With r²SCAN, we obtain for ScRhCuIn (space group F-43m) an occupation n_3d per Sc atom of 1.8, a centroid of the occupied Sc 3d PDOS (EF = 0) of -2.34 eV, an occupation n_4d per Rh atom of 8.5, a centroid of the occupied Rh 4d PDOS (EF = 0) of -2.37 eV, an occupation n_3d per Cu atom of 9.7 and a centroid of the occupied Cu 3d PDOS (EF = 0) of -3.35 eV.